Within r2SCAN meta-GGA, Cu4AlS5 (I-4) is found to have a conventional cell volume (Z = 2) of 355.2 Å³ and a volume per atom of 17.76 Å³.
ordered InTeBr0.5I0.5 (Cm) was studied in r2SCAN+D3(BJ), where its cell volume equals 454.1 Å³ and its number of atoms in the cell equals 12.
Within SevenNet-0 (machine-learned potential), La2Ni3PtSi2Ge2 (I212121) is found to have a unit cell volume (40 atoms) of 693.1 Å³.
Sb (P4/mmm) was studied in r2SCAN meta-GGA, where its unit-cell volume (1 atom) equals 29.42 Å³.
Within DFT (PBEsol), RuPtAgAl (P4/nmm) is found to have a volume of the conventional unit cell of 117.0 Å³ and a number of atoms in the cell of 8.
Within DFT (PBEsol), ZrVSe4 (P4/mmm) is found to have a cell volume (6 atoms) of 126.8 Å³.
Within r2SCAN+rVV10, 1T-Gd2CBr2 is found to have a cell volume (5 atoms) of 122.0 Å³.
AuSn2Se4 (Cc) was studied in r2SCAN+rVV10, where its conventional cell volume equals 716.2 Å³ and its number of formula units Z equals 4.
Within r2SCAN meta-GGA, RbNaFe2O4 (Pc) is found to have a unit cell volume of 245.8 Å³, a number of formula units Z of 2 and a volume per atom of 15.36 Å³.
TaSnSe2 (P63/mmc) was studied in BEEF-vdW, where its unit cell volume equals 195.6 Å³ and its number of formula units Z equals 2.
K2NaBiSb2 (Ibam) was studied in r2SCAN+rVV10, where its cell volume V (Z = 4) equals 879.4 Å³ and its volume per atom equals 36.64 Å³.
BaSrTi2O6 (Imm2) was studied in MACE-MPA-0 (machine-learned potential), where its unit cell volume (20 atoms) equals 258.2 Å³.
Within r2SCAN+rVV10, Cs3HgH4F (I4/mcm) is found to have a cell volume (Z = 4) of 817.6 Å³.
BaVO3Cl (Pnma) was studied in r2SCAN meta-GGA, where its cell volume V equals 409.7 Å³ and its number of atoms in the cell equals 24.
Within DFT (PBE), Co3N4 (Fd-3m) is found to have a cell volume V (56 atoms) of 492.6 Å³.
Sc4Ni3PtSe14 (R-3m) was studied in r2SCAN meta-GGA, where its cell volume (hexagonal axes) equals 1383 Å³, its number of atoms in the cell equals 66 and its volume per atom equals 20.96 Å³.
Within r2SCAN meta-GGA, TiTaWB6 (R3m) is found to have a cell volume V (hexagonal axes, 27 atoms) of 236.5 Å³.
Within r2SCAN+rVV10, 1T-TaS2 is found to have a unit cell volume of 58.38 Å³ and a number of atoms in the cell of 3.
Ni2Sc2Te5 (C2/m) was studied in r2SCAN+rVV10, where its conventional cell volume (144 atoms) equals 3744 Å³ and its volume per atom equals 26.00 Å³.
Zr6C (P-31m) was studied in r2SCAN meta-GGA, where its unit cell volume equals 148.9 Å³, its number of formula units Z equals 1 and its volume per atom equals 21.27 Å³.
Within r2SCAN meta-GGA, Ni4AuSn (C2/m) is found to have a conventional cell volume (Z = 2) of 157.1 Å³ and a volume per atom of 13.09 Å³.
Within r2SCAN meta-GGA, MoSnO4 (P213) is found to have a volume of the unit cell (Z = 4) of 394.0 Å³.
La3Zn11 (Immm) was studied in DFT (PBE), where its volume of the conventional unit cell (28 atoms) equals 553.8 Å³ and its volume per atom equals 19.78 Å³.
InGaO3 (R3c) was studied in PET-OMat-S (machine-learned potential), where its volume of the conventional unit cell (hexagonal axes, 30 atoms) equals 345.7 Å³.
FeCrTe (F-43m) was studied in DFT (PBEsol), where its conventional cell volume (12 atoms) equals 190.4 Å³.
Within PET-OMat-S (machine-learned potential), HfZrRh6 (P4/mmm) is found to have a unit cell volume of 122.7 Å³ and a number of formula units Z of 1.
Ca2BeN2 (I4/mmm) was studied in AM05, where its unit cell volume (Z = 2) equals 142.7 Å³.
Rh7B3 (P63mc) was studied in r2SCAN meta-GGA, where its unit cell volume equals 231.8 Å³, its number of formula units Z equals 2 and its volume per atom equals 11.59 Å³.
Within DFT (PBEsol), Sn2Ge5Si (P1) is found to have a unit cell volume of 202.4 Å³ and a number of formula units Z of 1.
Within DFT (PBEsol), Mn2CoPb3 (Cmmm) is found to have a unit cell volume (Z = 2) of 232.6 Å³.
Within r2SCAN meta-GGA, HfTi2Li3 (P4/mmm) is found to have a cell volume of 103.2 Å³ and a number of formula units Z of 1.
ordered InGa0.5Al0.5O3 (R3) was studied in MACE-MPA-0 (machine-learned potential), where its unit-cell volume (hexagonal axes, 30 atoms) equals 334.8 Å³.